Calculated properties

We ran r2SCAN+rVV10 on Mn2CrVTe6 (R3) and found that its magnetic moment per formula unit is 13.08 μB.
When CsNdIr4Si4 (P4mm) is calculated with r²SCAN (remark: 4f moments left out), the total spin moment per formula unit is 0.00 μB.
When La2MnAgAs2O2 (P-4m2) is calculated with r²SCAN, the magnetic moment is 4.0 μB per formula unit.
We ran r²SCAN on CsLiWO4 (cesium lithium tungstate) (F-43m) and found that its magnetic moment per formula unit is 0.00 μB.